First-principles data

According to HSE12, Sr$_{2}$CuGaO$_{3}$S(100) (P4/nmm, tetragonal) (7.7 Å thick film) has a CBM depth below vacuum of 2.53 eV.
At the BEEF-vdW level, SrZnC$_{2}$O$_{6}$ (R$\bar{3}$, rhombohedral) ((10$\bar{1}$0) in-plane biaxial strain of +1.5%) shows a strain energy E$_{s}$ of 1.542 meV/atom and an average in-plane stress (σ$_{xx}$ + σ$_{yy}$)/2 (tensile > 0) of 1.567 GPa.
According to HSE06, MgVO3 (Cmcm) has a phonon mean free path at 50% cumulative lattice thermal conductivity at 300 K (BTE, HSE06) of 80.3 nm and a relative weight of the four-phonon channel in the scattering of phonons that carry heat, from HSE06-based Boltzmann transport at 300 K of 20.0 %.
At the r²SCAN + spin-orbit coupling level, SrCaYBiO$_{6}$ (P$\bar{4}$n2, tetragonal) shows a spin-orbit-induced spin splitting in the valence band of 0.00 meV and a spin splitting Δ$_{CB}$ of 0.00 meV.
According to r²SCAN+rVV10, Li$_{2}$ReBr$_{2}$Cl$_{4}$ (P$\bar{1}$, triclinic) (remark: not the ground state) has a mean bond length at the Br site for 3-fold coordination of 2.629 Å.
According to r²SCAN, Y$_{4}$CoRu (C2/c, monoclinic) has an average Bader charge of Y of 1.24 e, an average Bader charge of Co of -2.09 e and an average Bader charge of Ru of -2.88 e.
According to r²SCAN, Li3CaRu2Ga6 (R3m) has a ρ of 5.617 g/cc, a ⟨d$_{NN}$⟩ of 2.638 Å, a cell parameter a of 5.388 Å, a lattice constant c of 24.04 Å, a mean bond length at the Ca site for 16-fold coordination of 3.130 Å and a mean bond length at the Li site for 16-fold coordination of 3.093 Å.
At the r²SCAN+rVV10 shifted to the HSE06 gap level, SrCuSbTe3 (P21/m) shows a calculated absorption onset energy minus bandgap of 0.46 eV, a photon energy hν at the 10 per micron onset of direct absorption of 2.04 eV, a direct optical absorption coefficient α at λ = 589 nm of 12 per μm and an ideal solar cell efficiency η (thickness L = 0.5 μm, direct absorption) of 20.0 %.
According to r²SCAN+rVV10, Cs$_{2}$BaNp$_{2}$S$_{7}$ (I4/mmm, tetragonal) has an electron effective mass m$_{n}$* (density of states) of 11 m₀, a 300 K effective density of conduction-band states N$_{C}$ of 9.1e+20 per cm³, a spacing of the two lowest conduction bands in the spin channel of the CBM of 0.00 eV, a valence-band hole effective mass of 4.2 m₀, a density-of-states mass m$_{d}$* for holes of 4.9 m₀ and a VB effective density of states at 300 K of 2.7e+20 per cm³.
According to r²SCAN, WO$_{3}$ (P2$_{1}$2$_{1}$2$_{1}$, orthorhombic) (at 600 kelvin) has a size of cubic forces relative to harmonic forces in per cent for classical thermal motion of 18, a % of heat-carrying phonon scattering from 4ph processes of 11 and a coherences' conductivity κ$_{C}$ as a percentage of total lattice thermal conductivity of 18.
According to r²SCAN, AlZr$_{6}$N$_{4}$ (Cmcm, orthorhombic) has an average Bader charge of Al of -1.49 e, an average Bader charge of Zr of 1.54 e and an average Bader charge of N of -1.94 e.
According to r²SCAN, the complex formed by a missing oxygen atom and a hydrogen interstitial defect (v$_{\mathrm{O}}$–H$_{\mathrm{i}}$) in rutile SnO$_{2}$ (P4$_{2}$/mnm, tetragonal) (remark: the atom fills the vacancy) has a (3+/1+) level relative to the valence band maximum of 0.85 eV.
Experimentally, LiCdP (F-43m) has a = 6.096 Å (MgAgAs type). At the r²SCAN+D4 level, half-Heusler LiCdP (F$\bar{4}$3m, cubic) shows a cell parameter a of 6.068 Å.
According to r²SCAN, Ba$_{3}$Zn$_{5}$In$_{2}$O$_{11}$(110) (F$\bar{4}$3m, cubic) (outermost layer ZnO$_{2}$ (out of Zn$_{3}$InO$_{6}$), subsurface 2 Ba, O, Zn$_{2}$InO$_{4}$ (out of Zn$_{3}$InO$_{6}$) and Ba$_{2}$Zn$_{4}$In$_{2}$O$_{8}$) has a vertical relaxation of surface zinc (negative towards the centre of the slab) of 0.27 Å and a vertical relaxation of surface oxygen (negative towards the centre of the slab) of 0.08 Å.
According to r²SCAN, non-crystalline Co-Fe-B (19 at.% Fe and 17 at.% B, balance Co) (remark: a learned potential made the glass) has a mass density of 8.203 g/cc, a mean coordination of 12.375, an average bond length d$_{avg}$ of 2.441 Å and a per-atom formation energy of 0.026 eV per atom.
In the lab, SiO2 (alpha, P3121) shows a formation enthalpy of -910.94 kJ/mol (298 K). At the HSE06 level, SiO$_{2}$ (Cmc2$_{1}$, orthorhombic) shows a formation energy per atom of -2.93 eV per atom.
According to r²SCAN+rVV10, InSbSi$_{2}$Te$_{6}$ (R3, rhombohedral) (temperature: 300) has a lattice thermal conductivity along the c axis at 300 K (BTE, r2SCAN) of 0.70 W m-1 K-1.
According to r²SCAN + spin-orbit coupling, holes in Ba2LaAg5Se6 (C2/m) has a highest power factor normalised by the relaxation time at 300 K of 3.7 ×10¹⁰ W/(m K² s), a highest power factor normalised by the relaxation time at 600 K of 8.5 ×10¹⁰ W/(m K² s) and a highest power factor normalised by the relaxation time at 900 K of 16 ×10¹⁰ W/(m K² s).
At the a dielectric-dependent hybrid + spin-orbit coupling level, SrHfO3/Sr0.5Pb0.5Sn0.5Ti0.5O3 on Sr0.5Pb0.5Sn0.5Ti0.5O3(001) shows a VBO (SrHfO$_{3}$ relative to Sr$_{0.5}$Pb$_{0.5}$Sn$_{0.5}$Ti$_{0.5}$O$_{3}$) of -1.123 eV, a calculated energy gap of SrHfO$_{3}$ of 6.313 eV and a calculated energy gap of Sr$_{0.5}$Pb$_{0.5}$Sn$_{0.5}$Ti$_{0.5}$O$_{3}$ of 3.817 eV.
According to HSE06, Rb$_{2}$GdTbS$_{4}$ (P$\bar{3}$m1, trigonal) (remark: 4f levels left out) has a calculated bandgap energy of 3.25 eV.
According to r²SCAN+rVV10, Zr2SeS3 (Pmn21) (at 300 K) has a size of cubic forces relative to harmonic forces in per cent for classical thermal motion of 17, a % of heat-carrying phonon scattering from 4ph processes of 8 and a coherences' conductivity κ$_{C}$ as a percentage of total lattice thermal conductivity of 3.
At the r²SCAN level, NaRhBi (P4/nmm, tetragonal) shows an EFG tensor eigenvalue V$_{zz}$ for Bi of -17.3 ×10²¹ V/m², a Bi-site field-gradient asymmetry parameter of 0.00, a Bi quadrupolar coupling magnitude of 177 MHz and a Bi NQR frequency ν$_{NQR}$ (highest line) of 29.4 MHz.
At the r²SCAN level, V$_{3}$Ag (Cmmm, orthorhombic) shows an interband part of Im ε(ω) at a photon energy of 0.5 eV of 91, an interband part of Im ε(ω) at a photon energy of 0.75 eV of 66, an interband part of Im ε(ω) at a photon energy of 1 eV of 49, an interband part of Im ε(ω) at a photon energy of 1.25 eV of 40, an interband part of Im ε(ω) at a photon energy of 1.5 eV of 34 and an interband part of Im ε(ω) at a photon energy of 2 eV of 22.
At the r²SCAN level, In$_{2}$Ga$_{3}$Sn$_{2}$ (P$\bar{1}$, triclinic) shows an interband part of Im ε(ω) at a photon energy of 3 eV of 11 and an interband part of Im ε(ω) at a photon energy of 5 eV of 2.9.